GaSe (space group C2/m, no. 12), selenium-site vacancy (V_Se), 4i site at (0.34, 0, 0.94) by r2SCAN+rVV10 with HSE06 band edges (remark: further charges may be stable) -> transition level ε(0/2+) measured from the VBM 0.09 eV, transition level ε(0/2+) measured down from the CBM 2.07 eV, transition level ε(−/0) measured from the VBM 1.50 eV, transition level ε(−/0) measured down from the CBM 0.65 eV, transition level ε(2−/−) measured from the VBM 1.76 eV, transition level ε(2−/−) measured down from the CBM 0.40 eV
Ruddlesden–Popper Gd2Ti2O5S2 by r2SCAN -> distance to the convex hull 0.0 meV per atom, cohesive energy per atom 6.58 eV atom⁻¹, ρ 5.54 g/cm³
HoFeC2 (space group Cc, no. 9) by r2SCAN -> modulus of elasticity in shear 99 GPa, E 249 GPa
KBO2 (space group R-3c, no. 167) by r2SCAN -> second-order elastic constant C11 83.0 GPa, second-order elastic constant C12 36.3 GPa, second-order elastic constant C13 25.5 GPa, second-order elastic constant C33 35.6 GPa, second-order elastic constant C44 11.2 GPa, second-order elastic constant C14 -2.1 GPa
tetragonal PbClF(001)/PbFCl-type LaSF(001) heterojunction by r2SCAN+rVV10 with HSE06 band edges -> ΔE_v (film relative to the substrate) -1.06 eV, ΔE_c (film relative to the substrate) 0.872 eV
Sr3In2O6 (space group I4/mmm, no. 139) by r2SCAN -> modulus of elasticity in shear 37.9 GPa, E 102 GPa, Poisson ratio 0.34, ρ 5.65 g/cm³, hydrostatic bulk modulus 106 GPa, A^U 1.7
BaHfP2 (space group C2/m, no. 12) by r2SCAN -> lattice parameter along the a axis 6.866 Å, lattice constant b 3.965 Å, unit cell dimension c 7.575 Å, ρ 6.383 g/cm³, ⟨d_NN⟩ 2.809 Å, avg. distance from P to its 3 NNs 2.686 Å
K2TlCeS4 (space group P2/m) by r2SCAN+rVV10 -> Tl 6s projected DOS at the Fermi level (states/eV per Tl atom) 0.48, Tl 6p projected DOS at the Fermi level (states/eV per Tl atom) 0.007, Ce 5d projected DOS at the Fermi level (states/eV per Ce atom) 0.17, Ce 4f projected DOS at the Fermi level (states/eV per Ce atom) 4.65, S 3p projected DOS at the Fermi level (states/eV per S atom) 0.14
BaOs2O6 (space group P-31m, no. 162) by r2SCAN -> magnetic moment per atom 0.00 μB/atom
K2ThI4Br2 (space group C2/m, no. 12) by HSE06 -> computed band gap 4.00 eV
YCuIn (space group P-62m, no. 189) by SG4 (remark: doubtful) -> electronic DOS in a window of about ±0.2 eV centered on the Fermi energy 0.466 states/eV per atom
Sr2Pt3AuGa4 (space group P-4m2) by r2SCAN -> Ga 4p orbital occupancy per atom 2.3, occupied Ga 4p band center relative to the Fermi level -3.27 eV
V4CrCo (space group P4/mmm, no. 123) by r2SCAN -> ε″ (interband, 3 eV) 26, ε″ (interband, 5 eV) 9.7
MnNb2O6 (space group Pbcn, no. 60) by r2SCANh -> enthalpy of formation -2.80 eV atom⁻¹
Sr3MnSn2O9 (space group P-3m1, no. 164) by HSE06 -> computed band gap 2.58 eV
orthoferrite TmFeO3, 300 K by r2SCAN+U -> frequency below which phonons contribute 50% of κ_L in 100 nm grains 76 1/cm, frequency below which phonons contribute 90% of κ_L in 100 nm grains 309 1/cm